First-principles data

PBEsol+DMFT predicts that YTiZr (P3m1) (on the lattice of YScZr) has a γ of 15.639 mJ/(mol K²). PBEsol+DMFT predicts that ZrNbC (P-62m) has a γ of 7.179 mJ/(mol K²).